Simulation summary

* CrTiMoO6 in P42nm: r²SCAN+U cell volume (18 atoms) 189.5 Å³